First-principles data

Mg3RhGa [#63] / r2SCAN meta-GGA / electron occupation of the 4d subshell per rhodium atom: 8.8 / normalized first moment of the occupied Rh 4d projected density of states about EF: -2.64 eV / electron occupation of the 4s subshell per gallium atom: 1.5 / normalized first moment of the occupied Ga 4s projected density of states about EF: -6.71 eV / electron occupation of the 4p subshell per gallium atom: 3.2 / normalized first moment of the occupied Ga 4p projected density of states about EF: -2.86 eV
NiSe [#166], two-dimensional structure, 3 layers / PBEsol+DMFT / highest long-lived on-site d-electron moment in the paramagnetic (PM) phase: 0.107 μB / maximum equal-time d-shell moment: 1.073 μB / mass enhancement m*/m: 1.339
Na2LaBiTeS3 [#6] / r2SCAN meta-GGA / Te–neighbour distance averaged over the 6 closest atoms: 3.139 angstrom / S–neighbour distance averaged over the 6 closest atoms: 2.969 angstrom
ScSnF5 [#71] / HSE06+BSE / binding energy of the lowest zero-momentum exciton: 0.851 eV / photon energy of the first optically allowed exciton resonance: 4.198 eV / 589 nm refractive index with excitonic contributions included: 1.784
K2BaBe2F8 [#166] / r2SCAN meta-GGA / effective mass of holes in the a–b plane: 13 mₑ
YRe4Si2 [#136] / r2SCAN meta-GGA / cell volume per atom: 16.0 Å³ per atom
ThSe2 [#62], at 600 K / r²SCAN+rVV10 / lattice thermal conductivity κL of an individual 100 nm crystallite along the a axis: 0.83 W m-1 K-1 / κL ∥ b (within one 100 nm grain): 0.76 W m-1 K-1 / lattice thermal conductivity κL of an individual 100 nm crystallite along the c axis: 0.74 W m-1 K-1
cubic silver bromide (111) on a trigonal hafnium disulfide (0001) substrate / r²SCAN+rVV10 / work of separation per unit area: 0.281 J/m^2 / minimum interfacial distance: 2.59 angstrom / interface dipole: 0.991 eV